DFT results

Formula & System & Theory & Remark & (−/2−) thermodynamic transition level above the valence band edge [eV] & (−/2−) thermodynamic transition level below the conduction band edge [eV] \\
\hline
β-NaFeO2-type magnesium silicon nitride & V$_{\mathrm{Mg}}$ & r²SCAN with HSE06 band edges & further charges may be stable & 2.08 & 3.45 \\